DFT results

When triclinic C18H14N8 (P-1) is calculated with r²SCAN+rVV10, the volume of the conventional unit cell (40 atoms) is 386.8 Å³ and the volume per atom is 9.670 Å³.
We ran DFT (PBEsol) on TiTaVSi6 (P2) and found that its volume of the conventional unit cell is 122.0 Å³ and its number of formula units Z is 1.
When trigonal HfTa4Si (P3m1) is calculated with r2SCAN meta-GGA, the volume of the conventional unit cell is 105.7 Å³ and the number of formula units Z is 1.
When triclinic PdB3 (P1) is calculated with r2SCAN meta-GGA, the volume of the conventional unit cell is 671.0 Å³ and the number of atoms in the cell is 72.
We ran GFN1-xTB (tight binding) on fcc Ag and found that its volume of the conventional unit cell (4 atoms) is 75.63 Å³ and its volume per atom is 18.91 Å³.
When orthorhombic V5Ir (Cmmm) is calculated with r2SCAN meta-GGA, the volume of the conventional unit cell is 158.9 Å³ and the number of atoms in the cell is 12.
We ran rVV10 on trigonal Mg2Al2S3Te2 (P-3m1) and found that its volume of the conventional unit cell (Z = 1) is 221.5 Å³.
When La3Y3Nb2O14 (C2) is calculated with r2SCAN meta-GGA, the volume of the conventional unit cell is 614.5 Å³ and the number of atoms in the cell is 44.
We ran SevenNet-0+D3(BJ) (machine-learned potential) on BiAlO3 (R-3) (remark: doubtful: it relaxed to a cell whose proportions differ from the given one's by over 8%) and found that its volume of the conventional unit cell (hexagonal axes) is 390.0 Å³, its number of atoms in the cell is 30 and its volume per atom is 13.00 Å³.
We ran Tersoff (force field) on wurtzite GaN and found that its volume of the conventional unit cell is 45.52 Å³, its number of atoms in the cell is 4 and its volume per atom is 11.38 Å³.
When C18H14O4 (P-1) is calculated with r²SCAN+rVV10, the volume of the conventional unit cell (72 atoms) is 648.7 Å³.
When hexagonal NaBeSb (P-6m2) is calculated with ωB97X, the volume of the conventional unit cell is 73.80 Å³ and the number of formula units Z is 1.
When hexagonal ReSTe (P-6m2) is calculated with PBE+D3(BJ), the volume of the conventional unit cell is 119.6 Å³ and the number of atoms in the cell is 6.
We ran r2SCAN meta-GGA on rhombohedral ZnTaN2 (R-3m) and found that its volume of the conventional unit cell (hexagonal axes) is 151.3 Å³ and its number of formula units Z is 3.
When cubic Mn3Co (Pm-3m) is calculated with LAK (remark: doubtful: a missing or small moment may come from starting with too little spin, or none), the volume of the conventional unit cell is 42.69 Å³ and the number of atoms in the cell is 4.
We ran DFT-LDA on monoclinic CsTlK2I4 (P2/m) and found that its volume of the conventional unit cell is 338.1 Å³ and its number of atoms in the cell is 8.
When tetragonal Ti4Zr (I4/m) is calculated with DFT (PBEsol), the volume of the conventional unit cell is 177.7 Å³ and the number of formula units Z is 2.
We ran r2SCAN meta-GGA on triclinic Eu2MgNpO6 (P-1) and found that its volume of the conventional unit cell is 270.0 Å³ and its number of formula units Z is 2.
We ran r2SCAN meta-GGA on rhombohedral FePt4 (R-3m) and found that its volume of the conventional unit cell (hexagonal axes) is 222.0 Å³, its number of atoms in the cell is 15 and its volume per atom is 14.80 Å³.
When rhombohedral BiGaCl6 (R-3) is calculated with DFT (PBEsol), the volume of the conventional unit cell (hexagonal axes) is 588.6 Å³ and the number of formula units Z is 3.
We ran r2SCAN meta-GGA on rhombohedral PbSi8C (R3m) and found that its volume of the conventional unit cell (hexagonal axes, 30 atoms) is 592.0 Å³ and its volume per atom is 19.73 Å³.
When hexagonal La2In2Te (P63/mmc) is calculated with r²SCAN+rVV10, the volume of the conventional unit cell is 319.9 Å³, the number of formula units Z is 2 and the volume per atom is 31.99 Å³.
We ran DFT (PBEsol) on tetragonal Cs2Cd2SbBi (P4mm) and found that its volume of the conventional unit cell (6 atoms) is 218.5 Å³.
We ran DFT (PBEsol) on palmierite-type Ba3Nb2O8 (R-3m) and found that its volume of the conventional unit cell (hexagonal axes) is 662.3 Å³, its number of atoms in the cell is 39 and its volume per atom is 16.98 Å³.